Task: estimate the r2SCAN+rVV10 result for C4H7NO6 (P2_1/c).
Answer: heat of formation -0.8 eV/atom

Task: estimate the DFT-r2SCAN result for Fe12P7Tm2 (P-6).
Answer: heat of formation -0.6 eV/atom

Task: estimate the rev-vdW-DF2 result for AgAl2CuSe4 (I-4).
Answer: heat of formation -0.6 eV/atom

Task: estimate the r2SCAN+rVV10 result for C12H16O3 (P2_1).
Answer: heat of formation -0.3 eV/atom

Task: estimate the r2SCAN+rVV10 result for Br4H2PrTb (P-6m2).
Answer: heat of formation -1.8 eV/atom

Q: What does DFT-r2SCAN give for Sc5MgPd6 (Immm)?
A: The heat of formation is -0.9 eV/atom.

Task: estimate the r2SCAN+rVV10 result for C6H6F4N4O8 (P21/c).
Answer: heat of formation -0.7 eV/atom

When BMn2 (I4/mcm) is measured, the formation enthalpy is -91.6 kJ/mol (tetragonal, 298 K).
Task: estimate the PET-OMATPES (a learned potential that was trained on r2SCAN), at its own relaxed structure and not DFT's result for CuAl2-type BMn2.
Answer: heat of formation -0.3 eV/atom

Q: What does r2SCAN+D4 give for AsHg (P-3m1)?
A: The heat of formation is 0.0 eV/atom.

Task: estimate the DFT-r2SCAN result for Al3Ir (Cmcm).
Answer: heat of formation -0.7 eV/atom

Task: estimate the DFT-r2SCAN result for Ga2In2Sn (C2/m).
Answer: heat of formation 0.1 eV/atom

Task: estimate the DFT-r2SCAN result for IK4O6 (R-3c).
Answer: heat of formation -1.2 eV/atom